Calculated properties

Formula	Symmetry	Functional	Energy of formation of a 5 nm nanocrystal based on surface slabs optimised with an ML potential instead of DFT [eV per atom]
Ga1 Sb3 Sn1 Zn1	No. 44	r²SCAN+rVV10, with faces that a learned potential relaxed and DFT didn't	0.066